First-principles data

We ran SevenNet-0 (machine-learned potential) on rhombohedral BiGaO6Zn2 (R3) and found that its bulk modulus B is 151 GPa.

When orthorhombic CaO3Zr is calculated with r2SCAN, the bulk modulus B is 163 GPa. Measurements on it find a bulk modulus of 154 GPa.

We ran r2SCAN on cubic Au4BaSn12 (Im-3) and found that its bulk modulus B is 67 GPa.

When tetragonal BiZr3 (I-4) is calculated with r2SCAN, the bulk modulus B is 101 GPa.

We ran r2SCAN+U on tetragonal La16Ni8O33 (I-4) and found that its bulk modulus B is 133 GPa.

We ran r2SCAN+rVV10 on HgSn3SbAs (P21/m) and found that its bulk modulus B is 54 GPa.

When cubic Cu4In3SnZr4 (P-43m) is calculated with r2SCAN, the bulk modulus B is 112 GPa.

When BeTe (F-43m) is calculated with r2SCAN, the bulk modulus B is 59 GPa. Experiment gives it a bulk modulus of 66.8 GPa.

We ran r2SCAN+U on trigonal FeGaNiO5Zn (P3m1) and found that its bulk modulus B is 183 GPa.

We ran r2SCAN on Hf4CoZn3 (P4/mmm) and found that its bulk modulus B is 129 GPa.

When YZr4O3N3I4 (Pmm2) is calculated with r2SCAN+rVV10, the bulk modulus B is 48 GPa.

We ran r2SCAN+rVV10 on monoclinic BiIn3Te6 (P21/m) and found that its bulk modulus B is 25 GPa.

We ran r2SCAN+rVV10 on CaAuBi (P63mc) and found that its bulk modulus B is 60 GPa.

When NiAs-type BaO (P63/mmc) is calculated with r2SCAN, the bulk modulus B is 74 GPa. When BaO (Fm-3m) is measured, the bulk modulus is 74.06 GPa (298 K, isothermal).

When tetragonal FeGa5Zr (P4/mmm) is calculated with PET-OMat-S (machine-learned potential), the bulk modulus B is 103 GPa.

When cubic B7IMn3O13 boracite is calculated with r2SCAN+U, the bulk modulus B is 159 GPa.